compound & symmetry & functional & result \\
\hline
LiH3O2 & C2/m & rev-vdW-DF2 & unit cell volume (Z = 4) 180.9 Å³ \\
ZnIn₂SnSb₄ & Amm2 & PET-OMAD-S+D3(BJ) (machine-learned potential) & unit-cell volume (16 atoms) 502.9 Å³ \\
CaRhSi₃ & I4mm & DFT (PBEsol) & conventional cell volume (Z = 2) 168.8 Å³ \\
ReCl₄ & P2/m & r2SCAN+rVV10 & cell volume V 116.1 Å³; number of formula units Z 1 \\